Computed values

[DFT (r2SCAN)] BeGaNS (R3m, no. 160): cell volume V (hexagonal axes) = 151.7 Å³, number of formula units Z = 3, volume per atom = 12.64 Å³
[DFT (r2SCAN)] LaTi2Co2 (I4/mmm, no. 139): cell volume V (10 atoms) = 176.1 Å³
[DFT (r2SCAN)] Er5Ge3C (P6_3/mcm, no. 193): cell volume V = 387.7 Å³, number of atoms in the cell = 18
[SevenNet-l3i5 (machine-learned potential)] IrPt2NiAl4 (Pmm2): cell volume V = 111.6 Å³, number of atoms in the cell = 8, volume per atom = 13.95 Å³
[revPBE+D3(BJ)] CdHgSeTe (P3m1, no. 156): cell volume V = 126.0 Å³, number of formula units Z = 1
[DFT (r2SCAN)] Sr3Ca3Zn2 (P2/m, no. 10): cell volume V = 601.1 Å³, number of formula units Z = 2
[hybrid DFT (HSE06)] WPdNi2 (I-4m2): cell volume V (8 atoms) = 100.6 Å³
[DFT-PBEsol] FeCoPtNi (Pmmm, no. 47): cell volume V = 47.64 Å³, number of formula units Z = 1
[DFT (r2SCAN)] Th (Fm-3m, no. 225): cell volume V (4 atoms) = 128.0 Å³, volume per atom = 32.01 Å³
[PET-OMAD-S (machine-learned potential)] SrZnO2 (Pnma, no. 62): cell volume V (16 atoms) = 216.6 Å³
[DFT-PBEsol] wurtzite GaP: cell volume V (Z = 2) = 80.26 Å³
[MACE-MPA-0 (a learned potential that was trained on PBE), at its own relaxed structure and not DFT's] Na2B8O13 (P2_1/c, no. 14): cell volume V (92 atoms) = 1056 Å³